Computed values

Ca4Pt4Ge3 (C2/c); DFT (r2SCAN); total DOS at the Fermi energy calculated with SOC: 0.27 per eV per atom
Ni3Pt5 (P4/mmm); DFT (r2SCAN); total DOS at the Fermi energy calculated with SOC: 0.92 per eV per atom; E_coh (SOC): 5.04 eV per atom
LaMgPtAl (Amm2); DFT (r2SCAN); total DOS at the Fermi energy calculated with SOC: 0.53 per eV per atom; E_coh (SOC): 4.44 eV per atom
Mn2Pt9Au (P4/mmm); DFT (r2SCAN); total DOS at the Fermi energy calculated with SOC: 0.89 per eV per atom
La2Pd3Ga4Sn (P-4m2); DFT (r2SCAN); total DOS at the Fermi energy calculated with SOC: 0.52 per eV per atom
Ti2W3Si4 (P2_1/c); DFT (r2SCAN); total DOS at the Fermi energy calculated with SOC: 0.58 per eV per atom; E_coh (SOC): 6.04 eV per atom
famatinite Cu3SbS4 (I-42m); DFT (r2SCAN); total DOS at the Fermi energy calculated with SOC: 0.12 per eV per atom
Ta6Mn7 (R-3m); DFT (r2SCAN); total DOS at the Fermi energy calculated with SOC: 0.85 per eV per atom; E_coh (SOC): 5.30 eV per atom
SrAu2Sn2 (C2/m); DFT (r2SCAN); total DOS at the Fermi energy calculated with SOC: 0.39 per eV per atom
RhAu4Zn5 (P4/mmm); DFT (r2SCAN); total DOS at the Fermi energy calculated with SOC: 0.25 per eV per atom
purple plague (AuAl2) (Fm-3m); DFT (r2SCAN); total DOS at the Fermi energy calculated with SOC: 0.28 per eV per atom
HfAu8 (I4/mmm); DFT (r2SCAN); total DOS at the Fermi energy calculated with SOC: 0.41 per eV per atom